First-principles data

We ran DFT-r2SCAN on Sc2CuGa3 [Fmmm] and found that its occupation n_4p per Ga atom is 2.5 and its occupied Ga 4p band center relative to the Fermi level is -3.08 eV.
When Zr₄AlGe [P4/mcc] is calculated with DFT-r2SCAN, the occupation n_4d per Zr atom is 3.1, the occupied Zr 4d band center relative to the Fermi level is -1.19 eV, the occupation n_3p per Al atom is 2.4, the occupied Al 3p band center relative to the Fermi level is -1.95 eV, the occupation n_4s per Ge atom is 1.3 and the occupied Ge 4s band center relative to the Fermi level is -8.78 eV.
When Pd₉In₂Bi [P4/mmm] is calculated with DFT-r2SCAN, the occupation n_4d per Pd atom is 9.4, the occupied Pd 4d band center relative to the Fermi level is -2.49 eV, the occupation n_5s per In atom is 1.1, the occupied In 5s band center relative to the Fermi level is -5.87 eV, the occupation n_5p per In atom is 1.9 and the occupied In 5p band center relative to the Fermi level is -3.59 eV.
We ran DFT-r2SCAN on LiY₃Tl₄ [R3̄m] and found that its occupation n_4d per Y atom is 2.1, its occupied Y 4d band center relative to the Fermi level is -2.21 eV, its occupation n_6s per Tl atom is 1.4, its occupied Tl 6s band center relative to the Fermi level is -6.97 eV, its occupation n_6p per Tl atom is 2.2 and its occupied Tl 6p band center relative to the Fermi level is -2.05 eV.
When RbNaRu2O8 [P2/c] is calculated with DFT-r2SCAN, the occupation n_4p per Rb atom is 6.0, the normalized first moment of the occupied Rb 4p projected density of states about the VBM is -10.03 eV, the occupation n_4d per Ru atom is 5.2, the normalized first moment of the occupied Ru 4d projected density of states about the VBM is -6.83 eV, the occupation n_2p per O atom is 4.7 and the normalized first moment of the occupied O 2p projected density of states about the VBM is -4.09 eV.
When Ti₄CoNi [F4̄3m] is calculated with DFT-r2SCAN, the occupation n_3d per Ti atom is 2.9, the occupied Ti 3d band center relative to the Fermi level is -1.79 eV, the occupation n_3d per Co atom is 7.9, the occupied Co 3d band center relative to the Fermi level is -2.27 eV, the occupation n_3d per Ni atom is 8.8 and the occupied Ni 3d band center relative to the Fermi level is -2.43 eV.
When SrIn₄ [C2/m] is calculated with DFT-r2SCAN, the occupation n_5s per In atom is 1.2, the occupied In 5s band center relative to the Fermi level is -5.68 eV, the occupation n_5p per In atom is 2.2 and the occupied In 5p band center relative to the Fermi level is -2.90 eV.
We ran DFT-r2SCAN on Au₆ZnGa [P1̄] and found that its occupation n_4p per Ga atom is 2.4 and its occupied Ga 4p band center relative to the Fermi level is -4.34 eV.
We ran DFT-r2SCAN on La9In2Ga [P4/mmm] and found that its occupation n_5d per La atom is 2.3, its occupied La 5d band center relative to the Fermi level is -1.05 eV, its occupation n_4f per La atom is 0.1, its occupied La 4f band center relative to the Fermi level is -0.75 eV, its occupation n_5s per In atom is 1.2 and its occupied In 5s band center relative to the Fermi level is -5.16 eV.
We ran DFT-r2SCAN on UCu5 [F-43m] and found that its occupation n_6d per U atom is 3.5, its occupied U 6d band center relative to the Fermi level is -3.21 eV, its occupation n_5f per U atom is 3.0, its occupied U 5f band center relative to the Fermi level is -0.73 eV, its occupation n_3d per Cu atom is 9.7 and its occupied Cu 3d band center relative to the Fermi level is -3.36 eV.
We ran DFT-r2SCAN on CaGeIrO6 [P-31c] and found that its occupation n_2p per O atom is 4.9 and its normalized first moment of the occupied O 2p projected density of states about the VBM is -3.16 eV.
We ran r2SCAN+rVV10 on ordered LaSe₀.₂₅S₀.₇₅ [Cmmm] and found that its occupation n_5d per La atom is 2.1, its occupation n_4f per La atom is 0.2, its occupied La 4f band center relative to the Fermi level is -2.42 eV, its occupation n_4p per Se atom is 4.4, its occupied Se 4p band center relative to the Fermi level is -4.34 eV and its occupation n_3p per S atom is 4.5.
When SrAs₂O₆ [P6₃/mcm] is calculated with DFT-r2SCAN, the occupation n_4s per As atom is 0.7, the normalized first moment of the occupied As 4s projected density of states about the VBM is -9.03 eV, the occupation n_4p per As atom is 1.2, the normalized first moment of the occupied As 4p projected density of states about the VBM is -4.89 eV, the occupation n_2p per O atom is 5.0 and the normalized first moment of the occupied O 2p projected density of states about the VBM is -2.10 eV.
When Ir₃InAl₂ [P4/mmm] is calculated with DFT-r2SCAN, the occupation n_5d per Ir atom is 8.2, the occupied Ir 5d band center relative to the Fermi level is -3.22 eV, the occupation n_5s per In atom is 0.9, the occupied In 5s band center relative to the Fermi level is -7.40 eV, the occupation n_5p per In atom is 2.1 and the occupied In 5p band center relative to the Fermi level is -4.71 eV.
We ran DFT-r2SCAN on KAcSnO₄ [I4mm] and found that its occupation n_5s per Sn atom is 0.6, its normalized first moment of the occupied Sn 5s projected density of states about the VBM is -5.95 eV, its occupation n_5p per Sn atom is 0.9, its normalized first moment of the occupied Sn 5p projected density of states about the VBM is -3.33 eV, its occupation n_2p per O atom is 5.0 and its normalized first moment of the occupied O 2p projected density of states about the VBM is -1.39 eV.
We ran DFT-r2SCAN on NbAs [P6₃/mmc] and found that its occupation n_4d per Nb atom is 4.4, its occupied Nb 4d band center relative to the Fermi level is -2.59 eV, its occupation n_4s per As atom is 1.5, its occupied As 4s band center relative to the Fermi level is -11.66 eV, its occupation n_4p per As atom is 3.5 and its occupied As 4p band center relative to the Fermi level is -3.87 eV.
When α-In(IO₃)₃ is calculated with DFT-r2SCAN, the occupation n_5s per In atom is 0.5, the normalized first moment of the occupied In 5s projected density of states about the VBM is -5.35 eV, the occupation n_5p per In atom is 0.7, the normalized first moment of the occupied In 5p projected density of states about the VBM is -3.85 eV, the occupation n_5p per I atom is 2.2 and the normalized first moment of the occupied I 5p projected density of states about the VBM is -4.65 eV.
We ran DFT-r2SCAN on Ba5Sb [C2/m] and found that its occupation n_5p per Ba atom is 6.0, its occupied Ba 5p band center relative to the Fermi level is -14.80 eV, its occupation n_5s per Sb atom is 1.9, its occupied Sb 5s band center relative to the Fermi level is -8.88 eV, its occupation n_5p per Sb atom is 5.0 and its occupied Sb 5p band center relative to the Fermi level is -2.13 eV.
When Ag₅GaAl₆ [C2/m] is calculated with DFT-r2SCAN, the occupation n_4d per Ag atom is 9.7, the occupied Ag 4d band center relative to the Fermi level is -5.80 eV, the occupation n_4s per Ga atom is 1.2, the occupied Ga 4s band center relative to the Fermi level is -6.17 eV, the occupation n_4p per Ga atom is 2.2 and the occupied Ga 4p band center relative to the Fermi level is -4.35 eV.
When TiNb₂Sn [Ama2] is calculated with DFT-r2SCAN, the occupation n_3d per Ti atom is 2.8, the occupied Ti 3d band center relative to the Fermi level is -1.35 eV, the occupation n_4d per Nb atom is 4.4, the occupied Nb 4d band center relative to the Fermi level is -1.75 eV, the occupation n_5s per Sn atom is 1.2 and the occupied Sn 5s band center relative to the Fermi level is -8.33 eV.
When CsRbNaBi [P6₃mc] is calculated with r2SCAN+rVV10, the occupation n_5p per Cs atom is 6.0, the normalized first moment of the occupied Cs 5p projected density of states about the VBM is -9.61 eV, the occupation n_4p per Rb atom is 6.0, the normalized first moment of the occupied Rb 4p projected density of states about the VBM is -12.36 eV, the occupation n_6s per Bi atom is 1.8 and the normalized first moment of the occupied Bi 6s projected density of states about the VBM is -9.02 eV.
When CrSn4Se8 [R-3m] is calculated with r2SCAN+rVV10, the occupation n_3d per Cr atom is 4.8, the occupied Cr 3d band center relative to the Fermi level is -2.52 eV, the occupation n_5s per Sn atom is 1.5, the occupied Sn 5s band center relative to the Fermi level is -7.47 eV, the occupation n_5p per Sn atom is 2.0 and the occupation n_4p per Se atom is 4.5.
We ran DFT-r2SCAN on Mg₇Sn [P6̄m2] and found that its occupation n_5s per Sn atom is 1.9, its occupied Sn 5s band center relative to the Fermi level is -7.52 eV, its occupation n_5p per Sn atom is 4.1 and its occupied Sn 5p band center relative to the Fermi level is -2.99 eV.
When La2Mg3Sn2 [C2/m] is calculated with DFT-r2SCAN, the occupation n_5d per La atom is 2.5, the occupied La 5d band center relative to the Fermi level is -1.58 eV, the occupation n_4f per La atom is 0.1, the occupied La 4f band center relative to the Fermi level is -1.19 eV, the occupation n_5s per Sn atom is 1.5 and the occupied Sn 5s band center relative to the Fermi level is -7.51 eV.
When SrRuZn₂Ga [P4/mmm] is calculated with DFT-r2SCAN, the occupation n_4d per Ru atom is 8.0, the occupied Ru 4d band center relative to the Fermi level is -2.07 eV, the occupation n_3d per Zn atom is 10, the occupied Zn 3d band center relative to the Fermi level is -6.89 eV, the occupation n_4s per Ga atom is 1.5 and the occupied Ga 4s band center relative to the Fermi level is -6.06 eV.
When Y₂Pd₃Al₅ [Ibam] is calculated with DFT-r2SCAN, the occupation n_4d per Y atom is 2.1, the occupied Y 4d band center relative to the Fermi level is -2.24 eV, the occupation n_4d per Pd atom is 9.3, the occupied Pd 4d band center relative to the Fermi level is -3.96 eV, the occupation n_3p per Al atom is 2.2 and the occupied Al 3p band center relative to the Fermi level is -3.03 eV.
When GaZrSe [I4/mmm] is calculated with DFT-r2SCAN, the occupation n_4s per Ga atom is 1.1, the occupied Ga 4s band center relative to the Fermi level is -6.23 eV, the occupation n_4p per Ga atom is 2.2, the occupied Ga 4p band center relative to the Fermi level is -2.76 eV, the occupation n_4d per Zr atom is 3.0 and the occupied Zr 4d band center relative to the Fermi level is -2.53 eV.
When Mn₂NiPtN [P4/mmm] is calculated with DFT-r2SCAN, the occupation n_3d per Mn atom is 5.4, the occupied Mn 3d band center relative to the Fermi level is -3.23 eV, the occupation n_3d per Ni atom is 8.7, the occupied Ni 3d band center relative to the Fermi level is -1.96 eV, the occupation n_5d per Pt atom is 9.2 and the occupied Pt 5d band center relative to the Fermi level is -3.30 eV.
When Y₂MnRu₃ [P6₃/mmc] is calculated with DFT-r2SCAN, the occupation n_4d per Y atom is 2.1, the occupied Y 4d band center relative to the Fermi level is -2.13 eV, the occupation n_3d per Mn atom is 5.5, the occupied Mn 3d band center relative to the Fermi level is -2.90 eV, the occupation n_4d per Ru atom is 7.4 and the occupied Ru 4d band center relative to the Fermi level is -2.30 eV.
When Na₂InPuBr₈ [P2/m] is calculated with r2SCAN+U, the occupation n_4p per Br atom is 5.4 and the normalized first moment of the occupied Br 4p projected density of states about the VBM is -1.81 eV.
When Ca₃CeNp₂N₆ [C2/m] is calculated with DFT-r2SCAN, the occupation n_5d per Ce atom is 1.7, the normalized first moment of the occupied Ce 5d projected density of states about the VBM is -2.95 eV, the occupation n_4f per Ce atom is 0.9, the normalized first moment of the occupied Ce 4f projected density of states about the VBM is -1.80 eV, the occupation n_6d per Np atom is 1.7 and the normalized first moment of the occupied Np 6d projected density of states about the VBM is -3.08 eV.
We ran DFT-r2SCAN on Pt₂ScO₆ [P3̄1m] and found that its occupation n_5d per Pt atom is 7.5, its occupied Pt 5d band center relative to the Fermi level is -4.20 eV, its occupation n_3d per Sc atom is 1.1, its occupied Sc 3d band center relative to the Fermi level is -3.62 eV, its occupation n_2p per O atom is 4.9 and its occupied O 2p band center relative to the Fermi level is -3.71 eV.